1. TiYAl2O6 [P-3m1]: WC (remark: another spin order may be lower) total magnetic moment 1.0 μB/formula unit
2. spinel LiV₂O₄: LDA total magnetic moment 1.8 μB/formula unit
3. calcium indium vanadium fluoride (CaInVF₆) [P312, no. 149]: r2SCANh total magnetic moment 2.00 μB/formula unit
4. calcium bismuth zirconium sulfide (CaBi₂ZrS₆) [C2, no. 5]: r2SCAN total magnetic moment 0.00 μB/formula unit
5. silver mercury ruthenium oxide (Ag₃HgRu₄O₁₂) [C2/m, no. 12]: r2SCAN total magnetic moment 0.00 μB/formula unit
6. vanadium niobium oxide (VNbO₄) [P2/c, no. 13]: r2SCAN (remark: other calculations of this phase find no net moment) total magnetic moment 2.00 μB/formula unit
7. chalcopyrite BeGeP₂: r2SCAN+rVV10 total magnetic moment 0.00 μB/formula unit
8. intermetallic Fe₂IrNi₅ [I4/mmm, no. 139]: optB88-vdW (remark: another spin order may be lower) total magnetic moment 9.44 μB/formula unit
9. zirconium nitride (Zr₇N₈) [P3̄m1, no. 164]: r2SCAN total magnetic moment 0.00 μB/formula unit
10. cesium thallium silver telluride (CsTlAg₂Te₂) [P3̄m1, no. 164]: r2SCAN+rVV10 total magnetic moment 0.00 μB/formula unit
11. CsFeSiO₄ [F4̄3m, no. 216]: PBE total magnetic moment 0.00 μB/formula unit
12. intermetallic GdPd₃ [Pm3̄m, no. 221]: rVV10 (remark: in its own antiferromagnetic order) total magnetic moment 0.00 μB/formula unit
13. NaTaB₂O₆ [Pmn2₁, no. 31]: r2SCAN total magnetic moment 0.00 μB/formula unit
14. zinc oxide (ZnO): r2SCAN+rVV10 total magnetic moment 0.00 μB/formula unit
15. intermetallic MnAl₃ [P6₃/mmc, no. 194]: r2SCAN+rVV10 total magnetic moment 2.54 μB/formula unit
16. manganese tantalum niobium oxide (Mn₂TaNbO₇) [Cmc2₁, no. 36]: PBE+U total magnetic moment 0.00 μB/formula unit
17. VIn3O4Cl4 [Fmm2]: r2SCAN+D3(BJ)-ATM (remark: another spin order may be lower) total magnetic moment 2.00 μB/formula unit
18. Mn6AgZnN2 [P4/mmm]: LAK (remark: another spin order may be lower) total magnetic moment 19.39 μB/formula unit
19. manganese copper germanide (Mn₃Cu₄Ge₂) [P6̄2m, no. 189]: r2SCAN total magnetic moment 10.73 μB/formula unit
20. platinum titanium oxide (PtTi₂O₆) [Cmmm, no. 65]: r2SCAN total magnetic moment 0.00 μB/formula unit
21. double perovskite Cs₂AgSbCl₆ [Fm3̄m, no. 225]: HSE06 total magnetic moment 0.00 μB/formula unit
22. PdPtF8 [C2]: r2SCAN+rVV10 total magnetic moment 0.00 μB/formula unit
23. intermetallic CoRh₂Pd₂ [I4/mmm, no. 139]: r2SCAN (remark: another spin order may be lower) total magnetic moment 4.89 μB/formula unit
24. strontium ruthenium phosphide (SrRu₂P₂) [I4/mmm, no. 139]: PBEsol total magnetic moment 0.00 μB/formula unit
25. NaPd2P2 [I4/mmm]: r2SCAN total magnetic moment 0.00 μB/formula unit
26. magnesium mercury cadmium sulfide (MgHg₂CdS₄) [I4̄2m, no. 121]: r2SCAN+rVV10 total magnetic moment 0.00 μB/formula unit
27. InAlSnO5 [P-1]: r2SCAN+rVV10 total magnetic moment 0.00 μB/formula unit
28. Na₃Fe₃GeO₈ [P2/m, no. 10]: PBEsol (remark: another spin order may be lower) total magnetic moment 7.32 μB/formula unit
29. barium zirconium oxide (Ba₅Zr₂O₉) [P2/c, no. 13]: r2SCAN total magnetic moment 0.00 μB/formula unit
30. praseodymium cadmium antimonide (Pr₂Cd₃Sb₄) [Cmc2₁, no. 36]: r2SCAN+rVV10 (remark: 4f moments left out) total magnetic moment 0.00 μB/formula unit
31. molybdenum manganese gallium carbide (MoMnGaC) [P3̄m1, no. 164]: PBEsol (remark: another spin order may be lower) total magnetic moment 2.16 μB/formula unit
32. delafossite AgScO₂ [R3̄m, no. 166]: HSE06 total magnetic moment 0.00 μB/formula unit